First-principles data

We ran r²SCAN on tetragonal Ca2Cu3AuAs4 [P-4m2, no. 115] and found that its density is 6.91 g/cm³.
We ran r²SCAN on trigonal BiAlTeO6 [P312, no. 149] and found that its mean Bader basin volume (Bi) is 17.8 Å³, its mean Bader basin volume (Al) is 3.2 Å³, its mean Bader basin volume (Te) is 8.4 Å³ and its mean Bader basin volume (O) is 13.8 Å³.
When rhombohedral CrSnS2 [R-3m, no. 166] is calculated with HSE12s (remark: not the ground state), the computed band gap is 0.00 eV.
We ran r²SCAN on orthorhombic La8Ga2Al [Immm, no. 71] and found that its field gradient Vzz (Ga) is 3.47 ×10²¹ V/m², its field gradient's asymmetry (Ga) is 0.08, its quadrupole coupling size (Ga) is 14.3 MHz, its highest NQR line (Ga) is 7.18 MHz, its field gradient Vzz (Al) is -1.51 ×10²¹ V/m² and its field gradient's asymmetry (Al) is 0.26.
When a N-on-S substitution (N_S) in trigonal SrMg2S3 [P-3m1, no. 164] (crystallographic site 2d, x/a = 1/3, y/b = 2/3, z/c = 0.8) is calculated with r2SCAN with HSE06 band edges, the zero phonon line (electron capture at charge 0) is 2.50 eV, the relaxation energy (electron capture at charge 0) is 1.19 eV, the mean phonon energy (electron capture at charge 0) is 27 meV, the lower bound on the Huang Rhys factor (electron capture at charge 0) is 44.7, the classical barrier to nonradiative capture (electron capture at charge 0) is 0.36 eV and the emission peak if radiative (electron capture at charge 0) is 1.31 eV.
When rhombohedral NbCoGa [R3m, no. 160] is calculated with r²SCAN, the nearest neighbours (Nb–Co) is 2.40 Å and the nearest neighbours (Co–Ga) is 2.42 Å.
When tetragonal Y2AgIn8 [P4/mmm, no. 123] is calculated with r²SCAN, the states at the Fermi level is 0.37 per eV per atom.
When tetragonal Y2MgPd [P4/mmm, no. 123] is calculated with r²SCAN, the unscreened plasma energy of free electrons is 3.96 eV, the least unscreened plasma energy over polarisations is 3.37 eV, the lowest plasmon is 11.35 eV, the plasmonic quality −ε1/ε2 at 633 nm is 0.24, the sunlight absorbed by an opaque piece is 40 % and the daylight through a 10 nm film is 37 %.
We ran r²SCAN on tetragonal ordered Cs0.5Rb0.5N3 [I422, no. 97] and found that its quadrupole coupling size (Rb) is 0.547 MHz and its highest NQR line (Rb) is 0.273 MHz.
We ran HSE06 with spin–orbit coupling on the CdS0.875Te0.125–CdS0.5625Se0.4375 heterointerface, (001) orientation, at the in-plane lattice constant of InP and found that its electron barrier from the first layer into the second is -0.0576 eV, its hole barrier from the first layer into the second is 0.128 eV, its computed first layer's gap is 1.63 eV and its computed second layer's gap is 1.70 eV.
Measurements on InI (Cmcm) find a formation enthalpy of -116 kJ/mol (orthorhombic). When orthorhombic InI [Cmcm, no. 63] is calculated with r2SCAN, corrected for spin-orbit coupling, the formation energy is -0.53 eV/atom.
When mobile electrons in monoclinic Sr3Si2P4 [C2/c, no. 15] is calculated with HSE06 with spin–orbit coupling, the highest power factor over relaxation time (600 K) is 25 ×10¹⁰ W/(m K² s) and the highest power factor over relaxation time (900 K) is 41 ×10¹⁰ W/(m K² s).
We ran r²SCAN on Am2(CN2)Cl2 [C2/m] and found that its electrons per atom (filled shells, Am 6d) is 1.0, its band centre from the valence band top (filled shells, Am 6d) is -6.19 eV, its electrons per atom (filled shells, Am 5f) is 6.9, its band centre from the valence band top (filled shells, Am 5f) is -0.46 eV, its electrons per atom (filled shells, C 2p) is 1.9 and its band centre from the valence band top (filled shells, C 2p) is -7.87 eV.
We ran r2SCAN+rVV10 on an ultrathin sheet of rhombohedral SnS2 [R-3m, no. 166] (layer count 2) and found that its cleavage energy is 0.27 J/m2.
When orthorhombic V2B3 (010) on β-Mg2Si (110) is calculated with r2SCAN+rVV10, the shortest distance across is 2.12 Å and the interface dipole is 0.26 eV.
When Cu2MgSiSeS3 [Cm] is calculated with r²SCAN, the elastic constant (C46) is -0.3 GPa.